DFT results

rev-vdW-DF2 run on GeSb2SeTe3 (space group R3m) finished: unit cell volume (hexagonal axes, Z = 3) = 624.7 Å³